Crystal & Symmetry & Method & Result \\
\hline
BaPd$_{3}$O$_{4}$ & Cmmm, No. 65 & PET-OMat-S (machine-learned potential) & unit cell volume 274.3 Å³; number of atoms in the cell 16 \\
MgV4O10 & Amm2 & DFT-HSE06 & unit cell volume (30 atoms) 405.3 Å³ \\
Zr$_{5}$O$_{2}$ & C2/c, No. 15 & DFT-PBEsol & volume of the conventional unit cell (28 atoms) 464.8 Å³; volume per atom 16.60 Å³ \\
Co$_{4}$HfZrSi$_{4}$ & Cmmm, No. 65 & DFT-r2SCAN & unit cell volume 263.1 Å³; number of formula units Z 2 \\
Cd$_{3}$Hg$_{2}$STe$_{4}$ & R3m, No. 160 & DFT-PBEsol & unit-cell volume (hexagonal axes) 969.7 Å³; number of formula units Z 3 \\
Ca$_{2}$PbNpO$_{6}$ & R3, No. 146 & r2SCAN+U & unit cell volume (hexagonal axes) 468.0 Å³; number of atoms in the cell 30 \\
Na & Im-3m & HISS & volume of the conventional unit cell 77.39 Å³; number of atoms in the cell 2; volume per atom 38.70 Å³ \\
Sc(SeO$_{3}$)Cl & Pnma, No. 62 & r2SCAN+rVV10 & volume of the conventional unit cell (Z = 4) 381.8 Å³; volume per atom 15.91 Å³ \\
CaY$_{2}$Te$_{2}$Se$_{2}$ & P2/m, No. 10 & DFT-r2SCAN & cell volume (7 atoms) 222.7 Å³; volume per atom 31.81 Å³ \\
Nb$_{2}$CoPd$_{3}$ & C2, No. 5 & DFT-PBEsol & unit cell volume (12 atoms) 175.4 Å³ \\
Mg4SnSe5 & Imm2 & DFT-PBEsol & cell volume (Z = 2) 559.8 Å³ \\
AlP & P4$_{2}$/mnm, No. 136 & GFN1-xTB (tight binding) & unit-cell volume (Z = 4) 180.1 Å³ \\